formula & space group & functional & result \\
\hline
AgSn$_2$Sb$_3$ & Cc, #9 & r2SCAN+rVV10 & occupied Sb 5s band centre relative to E$_F$ -9.72 eV; number of 5p electrons per antimony atom in filled states 3.5; occupied Sb 5p band centre relative to E$_F$ -3.07 eV \\
Ca$_2$GaTcO$_6$ & P2$_1$/c, #14 & r2SCAN & modulus of the gallium nuclear quadrupole coupling e²Qq/h 6.75 MHz; highest pure quadrupole resonance frequency of gallium 3.87 MHz; V$_{zz}$ at the Tc nucleus -8.28 ×10²¹ V/m²; quadrupole asymmetry parameter for technetium 0.84; modulus of the technetium nuclear quadrupole coupling e²Qq/h 25.8 MHz; highest pure quadrupole resonance frequency of technetium 4.05 MHz \\